| formula | space group | theory | result |
|---|---|---|---|
| AuCa | Cmcm, #63 | DFT (PBEsol) | cell volume (Z = 4) 218.3 Å³ |
| ScSbS3 | Pnma | hybrid DFT (HSE06) | unit cell volume 474.8 Å³; number of formula units Z 4; volume per atom 23.74 Å³ |
| Pb4SnS2Se3 | R3m | DFT (PBEsol) | unit cell volume (hexagonal axes, Z = 3) 806.2 Å³; volume per atom 26.87 Å³ |
| Au$_2$Cu$_3$In | P-6m2, #187 | SOGGA | cell volume V 91.14 Å³; number of formula units Z 1 |
| double perovskite Sr$_2$CoNbO$_6$ | Fm-3m, #225 | r2SCAN+U | cell volume V (Z = 4) 469.2 Å³ |
| CsAu3 | R-3m | DFT (PBEsol) | unit cell volume (hexagonal axes, Z = 3) 364.4 Å³; volume per atom 30.37 Å³ |
| WSi$_{12}$As$_6$ | R-3, #148 | DFT (r2SCAN) | volume of the conventional unit cell (hexagonal axes, 57 atoms) 1241 Å³; volume per atom 21.78 Å³ |
| HfNF | P6$_3$/mmc, #194 | DFT (r2SCAN) | unit cell volume 245.3 Å³; number of atoms in the cell 18; volume per atom 13.63 Å³ |
| barium monosilicide | Cmcm, #63 | PBE+D3 | cell volume (8 atoms) 245.9 Å³ |
| Ta$_5$Au$_3$ | P4/mmm, #123 | DFT (r2SCAN) | unit cell volume (Z = 1) 140.0 Å³ |
| ZrSi$_5$C$_6$ | P3m1, #156 | DFT (PBE) | unit cell volume (Z = 1) 137.3 Å³ |
| GaSn | I-4m2, #119 | DFT (LDA) | conventional cell volume (Z = 2) 88.10 Å³ |
| Cs$_2$Cd$_3$TeS$_3$ | Pna2$_1$, #33 | r2SCAN+rVV10 | cell volume V 1125 Å³; number of atoms in the cell 36; volume per atom 31.26 Å³ |
| Ti$_3$V$_2$Si$_3$ | P6$_3$/mcm, #193 | DFT (r2SCAN) | cell volume V 228.1 Å³; number of atoms in the cell 16 |
| YCdGa | Cmcm, #63 | DFT (PBEsol) | cell volume (Z = 4) 259.1 Å³ |
| thorium monoarsenide | Pm-3m, #221 | PBEsol+SOC | conventional cell volume (Z = 1) 46.72 Å³ |
| tetragonal rutile tin(IV) oxide | - | vdW-DF-cx | volume of the unit cell 73.32 Å³; number of formula units Z 2; volume per atom 12.22 Å³ |
| Sr$_6$YRh(BO$_3$)$_6$ | R-3, #148 | DFT (r2SCAN) | volume of the unit cell (hexagonal axes) 1181 Å³; number of formula units Z 3 |
| Ba$_3$Se$_2$Te | P-3m1, #164 | DFT (LDA) | cell volume V (Z = 1) 216.3 Å³ |
| Nb2IrCu | P4/mmm | DFT (r2SCAN) | volume of the unit cell (Z = 1) 61.81 Å³ |
| Ta$_2$WSi$_6$ | C222, #21 | hybrid DFT (HSE06) | unit cell volume (18 atoms) 252.2 Å³ |
| zirconium | Fm-3m, #225 | DFT (PBE) | conventional cell volume (4 atoms) 92.79 Å³ |
| Ti6C5 | C2/m | DFT (r2SCAN) | cell volume V 244.2 Å³; number of atoms in the cell 22; volume per atom 11.10 Å³ |
| Tl$_3$SeO$_3$F$_3$ | R3m, #160 | hybrid DFT (HSE06) | volume of the conventional unit cell (hexagonal axes, 30 atoms) 549.3 Å³ |
| Na2Ca8O9 | R-3m | DFT (r2SCAN) | unit-cell volume (hexagonal axes, Z = 3) 782.6 Å³; volume per atom 13.73 Å³ |
| orthorhombic Zn2Hg2SSeTe2 | Fmm2 | vdW-DF3-opt1 | unit-cell volume 884.7 Å³; number of formula units Z 4; volume per atom 27.65 Å³ |
| Sn$_6$SiC | P3m1, #156 | DFT (PBEsol) | conventional cell volume (8 atoms) 222.7 Å³ |
| HfPdSi | Pnma, #62 | DFT (PBE) | volume of the conventional unit cell 195.6 Å³; number of atoms in the cell 12 |
| Co$_6$Pd$_2$Ni | C2/m, #12 | DFT (PBEsol) | unit cell volume 205.6 Å³; number of atoms in the cell 18; volume per atom 11.42 Å³ |
| Sr$_2$BiNbO$_6$ | Amm2, #38 | DFT (r2SCAN) | unit cell volume 461.0 Å³; number of atoms in the cell 20 |
| Li2SnF6 | P-31m | DFT (PBEsol) | cell volume V 97.01 Å³; number of formula units Z 1 |
| NbIr | P4/mmm | DFT (r2SCAN) | unit-cell volume (Z = 1) 31.68 Å³ |